Task: estimate the r2SCAN meta-GGA result for hexagonal intermetallic TiPtGa(0001) (space group P63/mmc).
Answer: adsorption energy of H by r2SCAN -0.16 eV, adsorption energy of S by r2SCAN -2.032 eV and adsorption energy of H less that of S by r2SCAN 1.87 eV

Task: estimate the r2SCAN meta-GGA result for the (102) surface of Ta5GeB2 (space group I4/mcm) (slab: large).
Answer: adsorption energy of H by r2SCAN -1.26 eV

Task: estimate the r2SCAN meta-GGA result for half-Heusler TiCoSb (space group F-43m) (slab: large) (remark: −0.90 eV on another face).
Answer: adsorption energy of H by r2SCAN -1.14 eV